Task: estimate the PBE0 result for a nearest-neighbor Cl_O–Y_Zr pair in monoclinic ZrO2 (P21/c) (remark: the host may rearrange around Cl_O–Y_Zr(+2)).
Answer: transition level ε(+4/+2) measured from the VBM 0.72 eV and transition level ε(+2/0) measured from the VBM 1.11 eV